First-principles data

Within r²SCAN+U, NbMnCa2O6 [P2_1/c] is found to have an electron density of states mass of 0.66 m_e, an effective density of conduction states at 300 K of 1.4e+19 per cm³, a distance to the next conduction band of its spin of 0.34 eV, a hole mass of 0.91 m_e, a hole density of states mass of 2.7 m_e and an effective density of valence states at 300 K of 1.1e+20 per cm³.

Within r²SCAN, NaGeCO7P [P2_1/m] is found to have an electron density of states mass of 0.71 m_e, an effective density of conduction states at 300 K of 1.5e+19 per cm³, a distance to the next conduction band of 0.90 eV, a hole mass of 31 m_e, a hole density of states mass of 35 m_e and an effective density of valence states at 300 K of 5.1e+21 per cm³.

Within r²SCAN, Ba5B4O10F2 [C2/c] is found to have an electron density of states mass of 1.0 m_e, an effective density of conduction states at 300 K of 2.7e+19 per cm³, a distance to the next conduction band of 0.23 eV, a hole mass of 6.8 m_e, a hole density of states mass of 5.8 m_e and an effective density of valence states at 300 K of 3.5e+20 per cm³.

Bi4B4O14 [P-1] was studied in r²SCAN, where its electron density of states mass equals 6.9 m_e, its effective density of conduction states at 300 K equals 4.5e+20 per cm³, its distance to the next conduction band of its spin equals 0.14 eV, its distance to the conduction bottom of the other spin equals 2.13 eV, its hole mass equals 3.5 m_e and its hole density of states mass equals 6.9 m_e.

Within r²SCAN+U, BaYb2NiO5 [Immm] is found to have an electron density of states mass of 22 m_e, an effective density of conduction states at 300 K of 2.6e+21 per cm³, a distance to the next conduction band of its spin of 0.00 eV, a hole mass of 1.5 m_e, a hole density of states mass of 1.9 m_e and an effective density of valence states at 300 K of 6.8e+19 per cm³.

Within r²SCAN, WTmO4Br [P-1] is found to have an electron density of states mass of 1.7 m_e, an effective density of conduction states at 300 K of 5.5e+19 per cm³, a distance to the next conduction band of 0.14 eV, a hole mass of 1.1 m_e, a hole density of states mass of 5.8 m_e and an effective density of valence states at 300 K of 3.5e+20 per cm³.

tetragonal SiS2 was studied in r²SCAN, where its electron density of states mass equals 0.54 m_e, its effective density of conduction states at 300 K equals 9.9e+18 per cm³, its distance to the next conduction band equals 1.16 eV, its hole mass equals 1.4 m_e, its hole density of states mass equals 3.3 m_e and its effective density of valence states at 300 K equals 1.5e+20 per cm³.

W2AcNaO8 [I-4] was studied in r²SCAN, where its electron density of states mass equals 3.5 m_e, its effective density of conduction states at 300 K equals 1.6e+20 per cm³, its distance to the next conduction band equals 0.16 eV, its hole mass equals 3.9 m_e, its hole density of states mass equals 8.7 m_e and its effective density of valence states at 300 K equals 6.4e+20 per cm³.